crystal, space group, system, functional, remark, result
orthorhombic Cu2SrO3, Cmmm, -, LDA, doubtful: it includes the strain energy of another functional's geometry, formation energy -1.60 eV/atom
(100)-oriented antiperovskite BiCa3N surface, -, -, r2SCAN+rVV10, -, surface energy 1.26 J/m2
tetragonal PbCdLi2O4, I-42m, -, PBEsol, -, lowest optical phonon at the zone centre (negative if imaginary) 88.92 cm⁻¹
NbMoTi2O8, C222, -, r2SCAN, -, formation energy -2.88 eV/atom
orthorhombic AlMnSr2Se5, Cmc21, -, r2SCAN+rVV10, -, states at the Fermi level per eV per atom of its element (Sr 4d) 0.090; states at the Fermi level per eV per atom of its element (Mn 3d) 0.72; states at the Fermi level per eV per atom of its element (Al 3p) 0.028; states at the Fermi level per eV per atom of its element (Se 4p) 0.48
Sr3Pd2Ge4, -, "(110) film, about 8 Å thick (on the ordered crystal's own axes), with Ni for the outermost Pd", PBEsol, -, work function 3.39 eV
monoclinic ordered Y3SbTe1.5Se0.5, C2/m, -, r2SCAN+rVV10, -, bulk modulus 68 GPa
monoclinic ZnAuAgBa2, P21/m, -, r2SCAN, -, plasma frequency 2.43 eV; rms Fermi velocity 3.56 ×10⁵ m/s; resistivity times mean free path 32.2 ×10⁻¹⁶ Ω m²; lowest plasma frequency 1.87 eV; highest plasma frequency 2.99 eV; resistivity times mean free path along best axis 23.3 ×10⁻¹⁶ Ω m²
tetragonal Fe3B, I-4, "(110) surface, ending in Fe over Fe and FeB", r2SCAN, -, outer atoms move out from slab middle (Fe) -0.04 Å
CeCoCr2O8, Cm, -, r2SCAN+U, -, "electrons per atom (filled shells, Ce 5d) 1.0; band centre from the valence band top (filled shells, Ce 5d) -5.06 eV; electrons per atom (filled shells, Ce 4f) 1.2; band centre from the valence band top (filled shells, Ce 4f) -0.28 eV; electrons per atom (filled shells, Co 3d) 7.1; band centre from the valence band top (filled shells, Co 3d) -3.86 eV"
monoclinic SiSe2 (silicon diselenide), C2, -, PBEsol, -, mean distance from the Se site to its 2 nearest neighbours 2.292 Å
orthorhombic Ga4NiNd, Cmcm, -, r2SCAN, -, width of hyperbolic range 0.00 eV; mean interband ε2 from 800 to 2500 nm 47
cubic PuYTl2O6, Fm-3m, -, r2SCAN, -, magnetic moment 0.00 μB/atom
rhombohedral CrSc3O6, R-3, -, vdW-DF-cx, -, formation energy -3.30 eV/atom
tetragonal Au2HgF8, P4/mcc, T = 300 K, r2SCAN, -, lattice thermal conductivity (a) 0.90 W/(m K); lattice thermal conductivity (b) 0.90 W/(m K); lattice thermal conductivity (c) 1.3 W/(m K)
monoclinic CdGeAsP, Cc, -, r2SCAN, -, largest longitudinal e 0.08 C/m²; largest longitudinal d 0.8 pC/N; largest shear d 3.1 pC/N; size of hydrostatic d 0.5 pC/N; largest longitudinal g 5.9 mV m/N; largest thickness coupling k2 0.0 %
non-crystalline Sb30Se70 (at.%), -, -, r2SCAN+rVV10, a learned potential made the glass, mean coordination 2.49; formation energy -0.103 eV/atom
ZnGa4As4S, R3m, As on S's site, DD-RSH-CAM, -, transition level above valence band (0/-1) 0.04 eV; transition level below conduction band (0/-1) 1.58 eV
(211)-oriented L12 Fe3Ge surface, -, -, r2SCAN, -, work function 4.46 eV
orthorhombic SnScAgS3, Pnma, -, HSE06, -, calculated least direct gap 2.03 eV; calculated band gap with spin-orbit coupling 2.02 eV; calculated least direct gap with spin-orbit coupling 2.02 eV
3R-molybdenum disulfide, R3m, "substitutional N on the S site, 3a site, fractional coordinates 0, 0, 0.25, growth limit where the defect forms most readily", r2SCAN+rVV10 with HSE06 band edges, -, formation energy with Fermi level at valence band top (charge 0) 1.65 eV; formation energy with Fermi level at valence band top (charge -1) 1.80 eV
(010)-oriented monoclinic Ba7B4S13 surface, C2/c, -, r2SCAN+rVV10, -, surface energy 0.37 J/m2
tetragonal ordered Mg0.5Zn0.5Pd, P4/mmm, -, r2SCAN, -, reflectance (450 nm) 50 %; reflectance (550 nm) 58 %; reflectance (633 nm) 65 %; reflectance (650 nm) 66 %
trigonal ordered In0.5Ga0.5P0.25As0.75, P3m1, +1.2% uniaxial strain parallel to [0001], r2SCAN+rVV10+SOC, -, "energy relative to the unstrained cell 1.483 meV/atom; uniaxial stress, positive in tension 1.594 GPa"
chalcopyrite InGaP2, I-42d, P vacancy, DD-RSH-CAM, further charges may be stable, transition level above valence band (+3/+1) 0.05 eV; transition level below conduction band (+3/+1) 1.98 eV; transition level above valence band (+1/-1) 1.41 eV; transition level below conduction band (+1/-1) 0.62 eV; transition level above valence band (-1/-2) 1.93 eV; transition level below conduction band (-1/-2) 0.11 eV
rhombohedral WSrBa2O6, R-3, missing O atom, DD-RSH-CAM, further charges may be stable, transition level above valence band (+2/+1) 4.63 eV; transition level below conduction band (+2/+1) 1.12 eV; transition level above valence band (+1/0) 5.12 eV
monoclinic RhNi4Mn, C2/m, -, r2SCAN, -, formation energy -0.10 eV/atom
amorphous Zr62Ba38 oxide, -, -, r2SCAN+rVV10, a learned potential made the glass; this method failed its lab check; its conductivities tend to be low, Allen-Feldman thermal conductivity at 300 K 0.626 W/(m K); thermal diffusivity at 300 K 0.311 mm²/s
monoclinic TiYS3, P21/c, -, r2SCAN, -, mean Bader basin volume (Y) 14.4 Å³; mean Bader basin volume (Ti) 9.4 Å³; mean Bader basin volume (S) 23.5 Å³
MnGaSn, I4/mmm, -, r2SCAN, -, vibrational free energy (50 K) 24 meV/atom; vibrational free energy (100 K) 20 meV/atom; vibrational free energy (200 K) -3 meV/atom; vibrational free energy (298 K) -38 meV/atom; vibrational free energy (600 K) -186 meV/atom; vibrational free energy (1000 K) -443 meV/atom
tetragonal Pd4W, I4/m, -, HSE06, -, lowest optical phonon at the zone centre (negative if imaginary) 113.4 cm⁻¹
monoclinic VLaN2, C2, -, r2SCAN, -, magnetic moment 0.00 μB/atom